Calculated properties

## InAuPdSb (P3m1, no. 156), at the lattice parameters of InAuCuSb
DFT (PBEsol) results
calculated band-gap energy: 0.00 eV

## Mo₂Co₃Pt₃ (P4̄m2, no. 115)
DFT (PBEsol) results
calculated band-gap energy: 0.00 eV